Simulation summary

With SevenNet-0 (machine-learned potential), we obtain for ScRu3C in Pm-3m, cubic a unit cell volume (Z = 1) of 68.23 Å³.